First-principles data

Bi3AsTe6 (space group Pm, No. 6)
functional: r2SCAN+rVV10
enthalpy of formation: -0.2 eV per atom

MoTeS/WSSe van der Waals heterostructure
functional: r2SCAN+rVV10 with HSE06 band edges
remark: this method failed a lab check: barrier for holes
VBO (bottom layer − the top layer): 0.950 eV